crystal  functional  minimum distance across the interface d_min [Å]
SiO2 (100) [I-42d] deposited on Ca4Bi2O (001), fit 2  r2SCAN+rVV10  2.04